DFT results

1. K2Se3 (dipotassium triselenide) (Cmc21): r²SCAN + spin-orbit coupling (remark: The undoped crystal's own electrons and holes change the coefficient by 10 μV/K or more up to 10¹⁹ per cm³ at 900 K, and the second set's often at heavier doping and lower temperature too. Those values, of which some even have their sign reversed, hang on the gap, and on giving electrons and holes the same relaxation time. r2SCAN usually makes a gap too narrow. HSE06 gives these bands a gap of 1.49 eV) S (undoped, 600 K) -593 μV/K, S (undoped, 900 K) -456 μV/K